{"compound": "Ga4SnSb2Se", "space_group": "No. 121", "method": "r²SCAN", "volume of the conventional unit cell (16 atoms) [Å³]": 446.4}
{"compound": "TiMoN2", "space_group": "No. 187", "method": "PET-OMAD-S (machine-learned potential)", "unit cell volume (Z = 1) [Å³]": 38.40, "volume per atom [Å³]": 9.599}
{"compound": "Fe6NiPt", "space_group": "P4/mmm", "method": "GGA-PBEsol", "cell volume (Z = 1) [Å³]": 94.44}
{"compound": "Na2HfTe3", "space_group": "No. 12", "method": "r2SCAN+rVV10", "cell volume V [Å³]": 700.8, "number of atoms in the cell": 24}
{"compound": "La2Pd3InGa4", "space_group": "No. 115", "method": "r²SCAN", "conventional cell volume (10 atoms) [Å³]": 204.3}
{"compound": "zinc chloride", "space_group": "No. 166", "method": "PBE+D3(BJ)", "unit cell volume (hexagonal axes) [Å³]": 191.3, "number of atoms in the cell": 9}
{"compound": "zinc-blende gallium nitride", "space_group": "No. 216", "method": "GGA-PBEsol", "unit cell volume (8 atoms) [Å³]": 91.04}
{"compound": "SnGe5N8", "space_group": "No. 82", "method": "PET-MAD-S 1.6 (machine-learned potential)", "unit cell volume [Å³]": 332.6, "number of formula units Z": 2, "volume per atom [Å³]": 11.88}
{"compound": "KAgC2", "space_group": "P4/mmm", "method": "GGA-PBEsol", "volume of the conventional unit cell (4 atoms) [Å³]": 94.06, "volume per atom [Å³]": 23.51}
{"compound": "NbWCN", "space_group": "No. 109", "method": "r2SCAN+SOC", "cell volume V (Z = 4) [Å³]": 172.7}
{"compound": "Sn2Pt2S4Te3Se", "space_group": "Cm", "method": "r2SCAN+D3(BJ)", "unit cell volume [Å³]": 601.5, "number of formula units Z": 2}
{"compound": "SrYAl4", "space_group": "No. 119", "method": "PET-OMat-S (machine-learned potential)", "unit cell volume (12 atoms) [Å³]": 299.2, "volume per atom [Å³]": 24.93}
{"compound": "Ta4Co7Rh", "space_group": "No. 2", "method": "GGA-PBEsol", "unit cell volume (12 atoms) [Å³]": 152.1}
{"compound": "dinickel phosphide", "space_group": "No. 189", "method": "r²SCAN", "conventional cell volume [Å³]": 98.01, "number of atoms in the cell": 9}
{"compound": "Cs2Nb3Sn5I", "space_group": "No. 166", "method": "r²SCAN", "unit cell volume (hexagonal axes) [Å³]": 1223, "number of atoms in the cell": 33}
{"compound": "AuBO3", "space_group": "No. 12", "method": "r²SCAN", "cell volume V (20 atoms) [Å³]": 253.8}
{"compound": "Sr2PdZnO4", "space_group": "P4/mmm", "method": "DFT-LDA", "cell volume (8 atoms) [Å³]": 130.3}
{"compound": "Eu2YTaO6", "space_group": "No. 148", "method": "r²SCAN", "cell volume (hexagonal axes, Z = 3) [Å³]": 420.6}
{"compound": "CsYTi2O6", "space_group": "No. 123", "method": "MACE-MPA-0 (machine-learned potential)", "volume of the conventional unit cell [Å³]": 124.5, "number of atoms in the cell": 10}
{"compound": "BiSbOSe2", "space_group": "No. 36", "method": "GGA-PBEsol", "unit cell volume (20 atoms) [Å³]": 459.0}
{"compound": "LaIr3Si2", "space_group": "No. 191", "method": "r²SCAN", "cell volume [Å³]": 100.8, "number of atoms in the cell": 6}
{"compound": "HfAgGe", "space_group": "P-6m2", "method": "SevenNet-0 (machine-learned potential)", "remark": "doubtful: it relaxed to a cell whose proportions differ from the given one's by over 8%", "cell volume V [Å³]": 54.37, "number of atoms in the cell": 3}
{"compound": "ordered Ba0.5Ca0.5TcO3", "space_group": "No. 26", "method": "r²SCAN", "cell volume [Å³]": 249.6, "number of atoms in the cell": 20}
{"compound": "ScInAlN3", "space_group": "No. 156", "method": "AM05", "unit cell volume (6 atoms) [Å³]": 64.16, "volume per atom [Å³]": 10.69}